r²SCAN run on Pd4S [P-421c], (101) surface, ending in Pd over 2 S and, on the other side, ending in Pd over Pd and 2 Pd finished: mean E_surf = 1.31 J m-2, isotropic part of the mean tensile surface stress = 1.4 N/m
r²SCAN run on BaAu2O4 [I41/a], (001) facet, terminated by half a plane of O, with Ba beneath and, on the other side, terminated by half a plane of O, with 2 Au beneath finished: mean E_surf = 1.64 J m-2, isotropic part of the mean tensile surface stress = -1.0 N/m
r²SCAN run on BeZnGe2As4 [I-42m], (001) facet, BeZn-terminated, with 2 As beneath and, on the other side, terminated by 2 As, with 2 Ge beneath finished: mean E_surf = 0.90 J m-2, isotropic part of the mean tensile surface stress = 0.8 N/m
r²SCAN run on TiTaGe2Sb2 [P4mm], (100) facet, TiGeSb-terminated, with TaGeSb beneath and, on the other side, TaGeSb-terminated, with TiGeSb beneath finished: mean E_surf = 1.44 J m-2, isotropic part of the mean tensile surface stress = 1.3 N/m
r²SCAN run on HoAl3(BO3)4 [R32], (11-23) surface, ending in 3 O over B and, on the other side, ending in O over 2 O, O and Ho finished: mean E_surf = 1.30 J m-2, offset of occupied surface levels above the VB edge = 1.27 eV, surface LUMO depth below the bulk conduction band minimum = 0.93 eV, isotropic part of the mean tensile surface stress = 1.7 N/m
r²SCAN+rVV10 run on Bi8Te3 [R-3m], (01-12) facet, Bi-terminated, with Bi and Te beneath finished: mean E_surf = 0.52 J m-2, isotropic part of the mean tensile surface stress = 0.8 N/m
r²SCAN run on W10O29 [P2/m], (10-1) facet, O-terminated, with O, O, O, WO2, O, W, O, WO, O, WO, O, W, O, WO2, O, O, O, O, O, O, WO2, O, O and W beneath and, on the other side, O-terminated, with O, WO2, O, O and WO2 beneath finished: mean E_surf = 0.89 J m-2, isotropic part of the mean tensile surface stress = 2.2 N/m
r²SCAN run on alpha-NbPd3, (101) facet, Pd-terminated, with Pd and Nb beneath and, on the other side, Pd-terminated, with Nb beneath finished: mean E_surf = 2.33 J m-2, isotropic part of the mean tensile surface stress = 2.5 N/m
r²SCAN run on SrPd5 [P6/mmm], (10-10) facet, SrPd-terminated, with Pd beneath and, on the other side, Pd-terminated, with 2 Pd beneath finished: mean E_surf = 1.36 J m-2, isotropic part of the mean tensile surface stress = 0.8 N/m
r²SCAN run on AgInSbS4 [Imma], (103) facet, terminated by 2 S (out of 3 S), with S beneath and, on the other side, terminated by S (out of 3 S), with Sb beneath finished: mean E_surf = 0.26 J m-2, isotropic part of the mean tensile surface stress = -0.2 N/m
r²SCAN+rVV10 run on CuGaGeTe4 [I-4], (101) facet, Te-terminated, with Cu beneath and, on the other side, Te-terminated, with Ge beneath finished: mean E_surf = 0.55 J m-2, isotropic part of the mean tensile surface stress = 0.4 N/m
r²SCAN+rVV10 run on Ba4P2O [I4/mmm], (101) surface, ending in BaO over Ba and, on the other side, ending in Ba over P finished: mean E_surf = 0.53 J m-2, isotropic part of the mean tensile surface stress = 0.6 N/m
r²SCAN run on η-Ti4Ni2O, (111) facet, terminated by 3 Ti, with TiO3 beneath and, on the other side, terminated by 3 Ni, with 3 Ti beneath finished: mean E_surf = 2.31 J m-2, isotropic part of the mean tensile surface stress = 2.4 N/m
r²SCAN run on NbFe6Ge6 [P6/mmm], (10-10) facet, NbFe2Ge2-terminated, with 2 Ge beneath and, on the other side, terminated by 2 Ge, with 4 Fe beneath finished: mean E_surf = 1.47 J m-2, isotropic part of the mean tensile surface stress = 1.6 N/m
r²SCAN run on Zr2Cu [I4/mmm], (101) facet, Cu-terminated, with Zr beneath and, on the other side, Zr-terminated, with Zr beneath finished: mean E_surf = 2.02 J m-2, isotropic part of the mean tensile surface stress = 1.8 N/m
r²SCAN run on CaV4O8 [Cm], (10-1) facet, terminated by half a plane of Ca, with O beneath finished: mean E_surf = 0.72 J m-2, isotropic part of the mean tensile surface stress = 1.4 N/m
r²SCAN run on ZrTiInN [P-3m1], (0001) facet, Zr-terminated, with N beneath and, on the other side, In-terminated, with Ti beneath finished: mean E_surf = 1.92 J m-2, isotropic part of the mean tensile surface stress = 1.4 N/m
r²SCAN run on ScCu4In [F-43m], (110) facet, terminated by 2 Cu, with ScCu2In beneath and, on the other side, ScCu2In-terminated, with 2 Cu beneath finished: mean E_surf = 1.74 J m-2, isotropic part of the mean tensile surface stress = 1.0 N/m
r²SCAN run on Sr7Ru6O21 [R3], (0001) surface, ending in Sr over 3 O finished: mean E_surf = 0.59 J m-2, isotropic part of the mean tensile surface stress = -0.8 N/m
r²SCAN run on ordered Ba0.5Ca1.5Zn [P4mm], (100) facet, BaCaZn-terminated, with Ca2Zn beneath and, on the other side, Ca2Zn-terminated, with BaCaZn beneath finished: mean E_surf = 0.70 J m-2, isotropic part of the mean tensile surface stress = 0.2 N/m
r²SCAN+rVV10 run on In7Se10 [R32], (11-20) facet, terminated by 2 Se, with 2 In beneath and, on the other side, Se-terminated, with 2 Se beneath finished: mean E_surf = 0.34 J m-2, offset of occupied surface levels above the VB edge = 0.23 eV, isotropic part of the mean tensile surface stress = -0.1 N/m
r²SCAN run on La3Cu2Sn2 [Immm], (011) facet, terminated by half a plane of La, with Cu beneath and, on the other side, terminated by half a plane of La, with Sn beneath finished: mean E_surf = 1.13 J m-2, isotropic part of the mean tensile surface stress = 0.5 N/m
r²SCAN run on SrPd2Cu3 [P6/mmm], (10-11) surface, ending in half a plane of Pd over Cu and, on the other side, ending in half a plane of Pd over SrCu2 finished: mean E_surf = 1.34 J m-2, isotropic part of the mean tensile surface stress = 1.1 N/m
r²SCAN run on ScPdGe [P-62m], (11-21) facet, PdGe-terminated, with Sc beneath and, on the other side, terminated by 2 Ge, with 2 Sc beneath finished: mean E_surf = 1.38 J m-2, isotropic part of the mean tensile surface stress = 1.1 N/m